Computed values

V7WMo4Pd4 (I4mm, #107)
functional: r²SCAN+SOC
remark: doubtful: it includes the strain energy of another functional's geometry
ΔE_mix vs. P4/nmm V2MoPd and P4/nmm W2MoPd: -30.95 meV/atom